derived from HSE06, and from the study of self-trapping (r2SCAN, with the carrier's self-interaction removed), with any spin-orbit correction run on BaZn₃(NH₂)₃ClF₄ (No. 1) finished: calculated separation of the self-trapped hole level from the CBM (any SOC correction included in the gap) = 1.94 eV